[r2SCAN+rVV10] Ga3SbAs2 in C2, No. 5: unit-cell volume (Z = 8) = 1168 Å³
[r2SCAN meta-GGA] Be2UBa2P4 in C2/m, No. 12: unit cell volume = 408.6 Å³, number of atoms in the cell = 18
[DFT (PBEsol)] TiNbSr2O6 in I4/m, No. 87: unit-cell volume = 246.6 Å³, number of atoms in the cell = 20
[GFN1-xTB (tight binding)] ordered Mo0.5W0.5Se3 in P4cc, No. 103: volume of the conventional unit cell (16 atoms) = 420.8 Å³